DFT results

Compound & Symmetry & Theory & DOS within ~0.2 eV of E$_F$ [states/eV per atom] \\
\hline
ZnIr$_5$W$_4$ & P4/mmm, #123 & HSEsol & 0.334 \\